Crystal; Space group; Case; Functional; Remark; Result
ordered Mg₀.₇₅Cd₀.₂₅Te(110) surface; P4̄3m; -; r2SCAN+rVV10; -; surface formation energy 0.5 J/m2
Ca2Hf7O16; R-3; interstitial H, in the growth that favours it most; r2SCAN with HSE06 band edges; further charges may be stable; E_form (EF at midgap) 1.23 eV